First-principles data

Within r²SCAN+rVV10, K2AuAs (Cmcm) is found to have a mh* along b of 1.6 m_0, an effective mass of holes in the c direction of 2.2 m_0 and a hole effective mass along the a axis of 6.3 m_0. Within DFT (r2SCAN), VLiN2 (Pna2_1, no. 33) is found to have an effective mass of holes in the c direction of 1.1 m_0, a mh* along b of 1.4 m_0 and a hole effective mass along the a axis of 4.6 m_0.